{"formula": "IrRhAl2", "sg": "P4/mmm, tetragonal", "xc": "PBE", "α_V/3 (300 K) [×10⁻⁶ K⁻¹]": 8.939, "Grüneisen γ(300 K)": 2.073, "C_P(T = 300 K) [J/(mol K)]": 92.00, "S at 298.15 K [J/(mol K)]": 108.24}
{"formula": "MgZnO2", "sg": "R-3m, rhombohedral", "xc": "PET-OMAD-S (machine-learned potential)", "softest optical mode frequency at q = 0 (negative if unstable) [cm-1]": 174.2, "α_V/3 (300 K) [×10⁻⁶ K⁻¹]": 13.95, "CTE perpendicular to c at room temperature [×10⁻⁶ K⁻¹]": 14.70, "linear thermal expansivity along c at room temperature [×10⁻⁶ K⁻¹]": 12.44, "Grüneisen γ(300 K)": 2.083, "C_P(T = 300 K) [J/(mol K)]": 82.44}